Calculated properties

We ran r²SCAN on 4H-BaRhO3 (P63/mmc) and found that its largest atom-resolved magnetic moment is 0.53 μB, its spontaneous magnetization is 0.17 T, its spin polarization ratio at the Fermi energy (absolute value) is 98 % and its energy of the lowest non-ferromagnetic order relative to the ferromagnetic state is 16 meV per magnetic atom. We ran r²SCAN on O4SbV (Cmmm) and found that its largest atom-resolved magnetic moment is 1.48 μB, its spontaneous magnetization is 0.00 T and its energy of the lowest non-ferromagnetic order relative to the ferromagnetic state is -40 meV per magnetic atom.